{"compound": "Np3HgK2O12", "space_group": "C2/m", "method": "DFT (r2SCAN)", "J_s [T]": 0.036}
{"compound": "C28H12F2I2N4S12", "space_group": "P-1", "method": "r2SCAN+rVV10", "J_s [T]": 0.012, "P(E_F) [%]": -30}
{"compound": "InRu5Ta4", "space_group": "P4/mmm", "method": "DFT (r2SCAN)", "J_s [T]": 0.11, "P(E_F) [%]": 56}
{"compound": "Am2SiO7C", "space_group": "P-1", "method": "DFT (r2SCAN)", "J_s [T]": 1.04}
{"compound": "C16H20CoMo6N6O22", "space_group": "P-1", "method": "r2SCAN+rVV10", "J_s [T]": 0.048}
{"compound": "TlEuS2O8", "space_group": "P2/c", "method": "DFT (r2SCAN)", "J_s [T]": 0.39}
{"compound": "NiBi12O20", "space_group": "C2", "method": "r2SCAN+U", "J_s [T]": 0.088}
{"compound": "V3KFr2F12", "space_group": "R-3", "method": "r2SCAN+U", "J_s [T]": 0.22}